First-principles data

formula  space group  system  method  remark  result
CB4Cl6O  R3m  -  HSE06+BSE  doubtful: the result may have an error that comes from the set-up or the analysis  energy of the lowest bright exciton 3.569 eV
CsCoC4O4  I-4  -1.5% biaxial strain in the (001) plane  HSE06+BSE  -  energy of the lowest bright exciton 2.993 eV; refractive index at 589 nm with excitons 1.898
RhF3  R-3c  -  HSE06+BSE  -  energy of the lowest bright exciton 2.936 eV